| compound | symmetry | method | lowest Γ-point phonon frequency excluding acoustic modes (imaginary reported as negative) [cm⁻¹] | average linear CTE at room temperature [10⁻⁶/K] | mode-averaged Grüneisen parameter at room temperature | Cp (300 K) [J/(mol K)] | standard entropy at 298.15 K [J/(mol K)] |
|---|---|---|---|---|---|---|---|
| CuAl4 | I4/mmm | PET-OMAD-S (machine-learned potential) | 80.33 | 14.67 | 1.437 | 116.90 | 144.35 |